Calculated properties

[hybrid DFT (HSE06)] 2H delafossite copper gallium oxide: high-frequency dielectric constant ε∞ = 4.75, index of refraction = 2.18, n_max − n_min = 0.238, R (below Eg) = 0.138, high-frequency polarizability α∞ = 5.78 Å³ per formula unit
[DFT (r2SCAN)] As1 Rh1 Sb1 [P21/c]: high-frequency dielectric constant ε∞ = 25.8, ε_ionic = 8.81, index of refraction = 5.08, n_max − n_min = 0.520, R (below Eg) = 0.450, high-frequency polarizability α∞ = 12.6 Å³ per formula unit